[r²SCAN] Tl2AgPdF6 in I4/m: 6s orbital population per Tl atom (occupied states) = 1.9, Tl 6s-band center vs. E_F (occupied states) = -3.77 eV, 6p orbital population per Tl atom (occupied states) = 0.4, Tl 6p-band center vs. E_F (occupied states) = -4.73 eV, 4d orbital population per Ag atom (occupied states) = 9.7, Ag 4d-band center vs. E_F (occupied states) = -2.36 eV